- CaAgBiTe3 (P3m1): r2SCAN conventional cell volume (Z = 1) 188.8 Å³, volume per atom 31.47 Å³
- monoclinic InSn (No. 12): PET-OMAD-S (machine-learned potential) conventional cell volume (Z = 2) 103.8 Å³
- orthorhombic CdZn<sub>2</sub>Se<sub>3</sub> (No. 36): r2SCAN conventional cell volume (24 atoms) 590.5 Å³
- Ruddlesden-Popper TiSr<sub>2</sub>O<sub>4</sub>: r2SCAN+rVV10 conventional cell volume 188.6 Å³, number of atoms in the cell 14
- rhombohedral InBiSb<sub>2</sub>S<sub>6</sub> (No. 160): rVV10 conventional cell volume (hexagonal axes) 751.5 Å³, number of formula units Z 3
- ZnSc2SnN4 (I-4): HISS conventional cell volume (16 atoms) 220.5 Å³, volume per atom 13.78 Å³
- Ga2PSb (R3m): r2SCAN+rVV10 conventional cell volume (hexagonal axes) 579.2 Å³, number of atoms in the cell 24, volume per atom 24.13 Å³
- cubic NbAlO<sub>4</sub> (No. 216): PBE conventional cell volume 577.7 Å³, number of formula units Z 4
- monoclinic Si<sub>3</sub>C<sub>2</sub>Ge (No. 8): PBEsol conventional cell volume 161.2 Å³, number of formula units Z 2
- monoclinic SnPb<sub>2</sub>Cl<sub>8</sub> (No. 12): r2SCAN+rVV10 conventional cell volume 610.9 Å³, number of atoms in the cell 22
- tetragonal NiRu<sub>2</sub>Si<sub>6</sub> (No. 139): PET-OMat-S (machine-learned potential) conventional cell volume (Z = 2) 263.6 Å³
- Y2ZnGe (C2/m): PBEsol conventional cell volume (Z = 2) 172.3 Å³